First-principles data

We ran r²SCAN+rVV10+SOC on Hf₃TiN [Amm2] and found that its unit-cell volume (Z = 2) is 173.9 Å³.

We ran rev-vdW-DF2 on TiTe2 [P63/mmc] and found that its unit-cell volume is 164.6 Å³, its number of atoms in the cell is 6 and its volume per atom is 27.43 Å³.

We ran PET-OMat-S+D3(BJ) (machine-learned potential) on SnSeS [I212121] (remark: doubtful: it relaxed to a cell whose proportions differ from the given one's by over 8%) and found that its unit-cell volume is 337.2 Å³ and its number of atoms in the cell is 12.

When Mg₃Sc₄Ta [P4/mmm] is calculated with PET-OMat-S (machine-learned potential), the unit-cell volume is 181.6 Å³ and the number of atoms in the cell is 8.

We ran PET-OMat-S (machine-learned potential) on RbCd₄P₃ [R-3m] and found that its unit-cell volume (hexagonal axes, Z = 3) is 626.1 Å³.

We ran HSEsol on demicheleite-(I) (bismuth sulfoiodide) and found that its unit-cell volume (Z = 4) is 364.0 Å³ and its volume per atom is 30.33 Å³.

We ran r2SCAN on RbSc₂Hf₅N₈ [P-3m1] and found that its unit-cell volume (16 atoms) is 203.0 Å³.

We ran r2SCAN on Mg₂VO₃ [I4/mmm] and found that its unit-cell volume (12 atoms) is 114.6 Å³ and its volume per atom is 9.550 Å³.

When cryolite-type Na₃GdCl₆ [P2₁/c] is calculated with PBE, the unit-cell volume is 534.2 Å³, the number of formula units Z is 2 and the volume per atom is 26.71 Å³.

When BiSc₂O₅ [P2₁/c] is calculated with r²SCAN+rVV10, the unit-cell volume (Z = 8) is 803.2 Å³.

When YAg₂ [I4/mmm] is calculated with r²SCAN+D4, the unit-cell volume (Z = 2) is 125.8 Å³ and the volume per atom is 20.97 Å³.

When Ca₄NSbBr₂ [I-4m2] is calculated with revPBE+D3(BJ), the unit-cell volume (Z = 2) is 412.7 Å³.

We ran LDA on In₂GaAlAs₄ [R3m] and found that its unit-cell volume (hexagonal axes) is 597.4 Å³ and its number of atoms in the cell is 24.

We ran CHGNet 0.3.0 (machine-learned potential) on GaAl3As4 [R3m] and found that its unit-cell volume (hexagonal axes) is 567.0 Å³ and its number of formula units Z is 3.

When Co₂NiPd [P4/mmm] is calculated with r2SCAN, the unit-cell volume is 47.64 Å³ and the number of formula units Z is 1.

We ran r2SCAN on KVSe₂ [R-3m] and found that its unit-cell volume (hexagonal axes, 12 atoms) is 287.4 Å³ and its volume per atom is 23.95 Å³.

We ran r²SCAN+rVV10 on Ba4Se3S [Cmmm] and found that its unit-cell volume is 563.4 Å³, its number of formula units Z is 2 and its volume per atom is 35.21 Å³.

We ran r²SCAN+rVV10 on K₂AgAuTe₂ [P-6m2] and found that its unit-cell volume (Z = 1) is 183.1 Å³.

We ran PBE on PbCd₂S₂Se [P3m1] and found that its unit-cell volume is 183.2 Å³, its number of formula units Z is 1 and its volume per atom is 30.53 Å³.

When barium zinc oxysulfide [Cmcm] is calculated with revPBE, the unit-cell volume is 329.3 Å³ and the number of formula units Z is 4.

When CdSc₂Ni [P4/mmm] is calculated with MACE-MPA-0 (machine-learned potential), the unit-cell volume (4 atoms) is 76.20 Å³.

We ran LDA on InAuSn [I4/mmm] and found that its unit-cell volume (12 atoms) is 265.8 Å³.

We ran r²SCAN+U on FeICl [I2₁2₁2₁] and found that its unit-cell volume is 426.8 Å³ and its number of formula units Z is 4.

When Li₃MgPd₄Zn₄ [Cm] is calculated with r²SCAN+D3(BJ)-ATM+SOC, the unit-cell volume (24 atoms) is 332.2 Å³.

We ran MACE-MPA-0 (machine-learned potential) on Mg₃Zn₃GaAl₃O₁₂ [Cm] and found that its unit-cell volume is 485.1 Å³, its number of formula units Z is 2 and its volume per atom is 11.03 Å³.

When LiSi [I41/a] is calculated with r²SCAN+rVV10, the unit-cell volume is 495.0 Å³ and the number of atoms in the cell is 32.

We ran PBEsol on KTl₃F₄ [Pm] and found that its unit-cell volume is 165.1 Å³, its number of atoms in the cell is 8 and its volume per atom is 20.64 Å³.

We ran PET-OMat-S (machine-learned potential) on Sc₄In₃N₇ [R3m] and found that its unit-cell volume (hexagonal axes, Z = 3) is 510.9 Å³.

We ran r2SCAN on AgGaSiTe₄ [Pc] and found that its unit-cell volume is 443.1 Å³ and its number of atoms in the cell is 14.

When Li₂PdO₃ [C2/m] is calculated with r2SCAN, the unit-cell volume (Z = 4) is 215.8 Å³ and the volume per atom is 8.990 Å³.

When BaCuSeF [P4/nmm] is calculated with r2SCAN, the unit-cell volume is 163.4 Å³ and the number of atoms in the cell is 8.

We ran HSEsol on Li2ZnGe [F-43m] and found that its unit-cell volume (16 atoms) is 222.7 Å³.